{"formula": "B27 FeB", "xc": "BEEF-vdW", "conventional cell volume [Å³]": 64.72, "number of formula units Z": 4, "volume per atom [Å³]": 8.090}
{"formula": "NbSn2", "sg": "Fddd", "xc": "DFT (PBEsol)", "conventional cell volume [Å³]": 1052, "number of atoms in the cell": 48}
{"formula": "La4SiSe2S", "sg": "P2/m", "xc": "r2SCAN+rVV10", "conventional cell volume (8 atoms) [Å³]": 224.7}
{"formula": "BeCdZn2Te4", "sg": "P-4m2", "xc": "PET-OMat-S (machine-learned potential)", "conventional cell volume (Z = 1) [Å³]": 234.3}
{"formula": "MgY2O4", "sg": "I4/mmm", "xc": "r2SCAN meta-GGA", "conventional cell volume [Å³]": 166.6, "number of formula units Z": 2}
{"formula": "RbAlBr3Cl3", "sg": "P1", "xc": "r2SCAN meta-GGA", "conventional cell volume (8 atoms) [Å³]": 287.2}
{"formula": "C7H9NO2S", "sg": "P1", "xc": "r2SCAN+D3(BJ)", "conventional cell volume [Å³]": 377.5, "number of atoms in the cell": 40}
{"formula": "W4Pt", "sg": "R-3m", "xc": "PET-MAD-S 1.6 (machine-learned potential)", "conventional cell volume (hexagonal axes, Z = 3) [Å³]": 237.3}
{"formula": "Ti3InN", "sg": "Cmmm", "xc": "r2SCAN+D3(BJ)", "conventional cell volume [Å³]": 300.0, "number of formula units Z": 4}
{"formula": "Cd8S6TeSe", "sg": "Pm", "xc": "SevenNet-0 (machine-learned potential)", "conventional cell volume [Å³]": 444.3, "number of formula units Z": 1}
{"formula": "Y2VAsO8", "sg": "I-4", "xc": "CHGNet 0.3.0 (machine-learned potential)", "conventional cell volume [Å³]": 291.8, "number of atoms in the cell": 24}
{"formula": "Ba2CdAl2O6", "sg": "C2/m", "xc": "r2SCAN+D3(BJ)-ATM", "conventional cell volume [Å³]": 342.3, "number of atoms in the cell": 22, "volume per atom [Å³]": 15.56}